First-principles data

r²SCAN gives intermetallic La$_3$Ag$_2$Au (space group P4/mmm, no. 123) an optical absorption per unit volume of a small spherical particle in water between 400 and 700 nm of 29 μm²/μm³ and an optical absorption per unit volume of a small spherical particle in water between 700 and 1350 nm of 7.6 μm²/μm³.

an optimally tuned hybrid (PBE-based) predicts that lutetium arsenate (LuAsO$_4$) (space group I4$_1$/amd, no. 141) has a tuned fraction of short-range exact exchange of 30.3 % and a ⟨r²⟩ − ⟨r⟩² of the Wannier function used for tuning of 0.95 Å².

GW (G₀W₀@r2SCAN) gives lead fluoride sulfate (Pb$_2$(SO$_4$)F$_2$) (space group C2/c, no. 15) a computed min. direct gap of 6.29 eV, a Z$_{VBM}$ of 0.80, a quasiparticle residue at the bottom of the conduction band of 0.85, a computed band gap with SOC of 5.67 eV and a computed min. direct gap (incl. SOC) of 5.80 eV.

HSE gives F on S's site in Li2CdSiS4 (space group Pmn21) (site 4b at 0.22 0.83 0.88) a (+/−) CTL above the VBM of 2.76 eV and a (+/−) CTL below the CBM of 1.10 eV.

LDA gives Ba2SeH2 (space group P-3m1) (at 8 GPa) a computed direct band gap of 1.676 eV.

r2SCAN+rVV10 with HSE06 band edges gives interstitial O in Pd(IO3)2 (space group Pbca) a zero-phonon line (ZPL) for hole capture at q = -1 of 1.62 eV, a Franck–Condon relaxation energy on hole trapping by the -1 charge state of 0.76 eV, a PL peak position for radiative hole capture by the -1 charge state of 0.86 eV and an emission FWHM at 300 K for hole capture in charge state -1 of 0.48 eV.

r²SCAN predicts that intermetallic HfNi$_4$Ga$_3$ (space group P4/mmm, no. 123) has a gallium 4p occupation number per atom of 2.5 and a Ga 4p-band center vs. E$_F$ (occupied states) of -4.22 eV.

r2SCAN with HSE06 band edges predicts that a Zn$_{i}$ center in α-anhydrous zinc sulfate (remark: further charges may be stable; By its imaginary polar vibration the perfect crystal would distort at 0 K, and these numbers are for the undistorted form) has an emission FWHM at 300 K for hole capture in charge state 0 of 0.90 eV.

TPSS gives barium iron tantalate (Ba$_2$FeTaO$_6$) (space group P4/mmm, no. 123) (remark: not the ground state; doubtful: it includes the strain energy of another functional's geometry) a ΔH$_f$ of -2.63 eV/atom.

HSE12 predicts that the (010) face of CsThS$_2$F (space group P2$_1$/m, no. 11) (8.4 Å film) has a computed band gap of 3.73 eV.

r²SCAN gives CsRbH2Cl4 (space group I422) a volume per atom of 28.5 Å³/atom.

r2SCAN+D3(BJ) gives C$_7$H$_4$I$_2$Se (space group P2$_1$/m, no. 11) a density of 3.169 g cm⁻³, an average nearest-neighbor distance ⟨d$_{NN}$⟩ of 1.353 Å, a lattice constant a of 4.239 Å, a lattice parameter b of 14.86 Å, a unit-cell parameter c of 7.058 Å and an angle β between the conventional lattice vectors a and c of 97.39 °.

r²SCAN gives LaRhSi$_2$ (lanthanum rhodium silicide) (space group Pnma, no. 62) an optical absorption per unit volume of a small spherical particle in water between 400 and 700 nm of 16 μm²/μm³ and an optical absorption per unit volume of a small spherical particle in water between 700 and 1350 nm of 5.3 μm²/μm³.

GGA-PBEsol gives Tl3PoF (space group Pm-3m) a polycrystalline P-wave velocity of 2.288 km s⁻¹, a shear sound speed (polycrystalline) of 1.179 km s⁻¹ and an elastic Debye temperature θ$_D$ of 128.7 K.

r²SCAN predicts that Sc3Au4Al7 (space group C2/m) has a volume per atom of 17.7 Å³/atom.

r2SCAN+rVV10 with HSE06 band edges predicts that I-42d MgGeAs2(110) on Fm-3m Tl2PtCl6(100) has a VBO (MgGeAs$_2$ relative to Tl$_2$PtCl$_6$) of 2.05 eV and a CBO (MgGeAs$_2$ relative to Tl$_2$PtCl$_6$) of 0.998 eV.

r2SCAN+rVV10 predicts that the (101) surface of ZnSiSb2 (space group I-42d) (ending in half a plane of Sb over Zn, Sb and Si, from the bulk band edges) has a surface electron affinity of 3.58 eV.

r²SCAN predicts that a neutral Rh-on-Ti antisite in TiRhP (space group P31m) (27-atom cell, from the pure elements) has a formation energy of 1.89 eV.

r²SCAN gives magnesium metasilicate ilmenite a mean onsite force constant of the magnesium atoms of 201 N/m, a mean onsite force constant of the silicon atoms of 506 N/m and a mean onsite force constant of the oxygen atoms of 320 N/m.

r2SCAN+rVV10 predicts that Ba(H$_2$Se)(SeH)$_2$ (space group Pmc2$_1$, no. 26) has a modulus of elasticity in shear of 9 GPa and a Young modulus of 24 GPa.

r²SCAN predicts that sodium ferrite (NaFeO$_2$) (space group R32, no. 155) has a modulus of elasticity in shear of 23 GPa and a Young modulus of 62 GPa.

HSE gives SnGeSi (space group C2/m, no. 12) (-2.4% biaxial strain in the (100) plane) a lowest optical-branch frequency at the BZ center (negative for an imaginary mode) of 58.22 cm-1.

r²SCAN gives Na$_6$OTe$_2$ (space group P$\bar{3}$m1, no. 164) an effective hole mass parallel to the ab plane of 1.5 m₀ and a c-axis hole mass m$_h$,c of 1.7 m₀.

r²SCAN predicts that L10 NiCu (space group P4/mmm) (remark: metallic, and in good metals electrons carry most of the heat) has a bulk modulus divided by modulus of rigidity of 2.74, a v$_l$ of 5.56 km s⁻¹, a shear wave velocity of 2.75 km s⁻¹, an average acoustic velocity of 3.09 km s⁻¹, a Debye characteristic temperature of 415 K and a κ$_L$,min of 1.3 W/(m K).

r2SCAN+U gives MgInCrO4 (space group P4122) a highest lattice vibrational frequency of 715 cm-1, a centroid of the phonon DOS of 386 cm-1, a Debye temperature θ$_D$ from the average phonon frequency of 741 K, a width of the largest phonon bandgap of 26 cm-1, a ZPE of 71.8 meV atom⁻¹ and a constant-volume specific heat capacity at 298 K of 0.506 kJ/(kg K).

r2SCAN + spin-orbit coupling predicts that electrons as charge carriers in AgScSnS$_4$ (silver scandium tin sulfide) (space group Imma, no. 74) (remark: The undoped crystal's own electrons and holes change the coefficient by 10 μV/K or more up to 10¹⁸ per cm³ at 600 K and up to 10¹⁹ at 900 K, and the second set's often at heavier doping and lower temperature too. Those values hang on the gap, and on giving electrons and holes the same relaxation time. r2SCAN usually makes a gap too narrow. HSE06 gives these bands a gap of 0.92 eV) has a thermoelectric power at 900 K and a carrier density of 1e+18 cm⁻³ of -118 μV K⁻¹, a thermoelectric power at 900 K and a carrier density of 1e+19 cm⁻³ of -185 μV K⁻¹ and a thermoelectric power at 900 K and a carrier density of 1e+20 cm⁻³ of -139 μV K⁻¹.

r²SCAN predicts that V$_2$Ru$_3$Ge$_2$ (vanadium ruthenium germanide) (space group R3m, no. 160) has a V–Ru nearest-neighbor distance of 2.44 Å and a Ru–Ge nearest-neighbor distance of 2.46 Å.

r²SCAN predicts that Pb$_3$Cd$_2$O$_8$ (lead cadmium oxide) (space group C2/m, no. 12) has a distance to the convex hull of 48 meV atom⁻¹, a cohesive energy E$_c$ of 3.60 eV/atom, a density of 8.26 g cm⁻³ and a heat of formation with spin-orbit effects included of -0.981 eV/atom.

r2SCAN+U predicts that Zn$_2$Mn$_3$O$_8$ (zinc manganese oxide) (space group Pmn2$_1$, no. 31) has an opposite-spin valence band edge below the VBM of 0.28 eV and a spin splitting between the conduction band edges of 0.59 eV.

sX-LDA predicts that an As$_{Si}$ center in wadsleyite (magnesium orthosilicate) (1 in 4) has a computed E$_{gap}$ (HOMO-LUMO) of 1.745 eV, a net spin magnetization integrated over the cell of 1 μ_B and a maximum site-projected spin moment of 0.239 μ_B.

r2SCAN+rVV10 predicts that C$_{13}$H$_{12}$N$_4$O (space group P2$_1$, no. 4) has a carbon 2p occupation number per atom of 2.7, an occupied C 2p band center relative to the valence band maximum of -5.02 eV, a hydrogen 1s occupation number per atom of 0.7, an occupied H 1s band center relative to the valence band maximum of -5.75 eV, an oxygen 2p occupation number per atom of 4.3 and an occupied O 2p band center relative to the valence band maximum of -6.26 eV.

r²SCAN gives eta-AuSn$_4$ (space group Ccce, no. 68) a Drude plasma frequency of 5.5 eV, a v$_F$,rms of 0.82 ×10⁶ m/s, a logarithmic moment ω$_{ln}$ of the Eliashberg function of 6.9 meV, a ħω̄_2 of 9.0 meV, an Eliashberg function moment 2∫ω α²F(ω) dω of 69 meV² and a λ-weighted median phonon energy of 6.6 meV.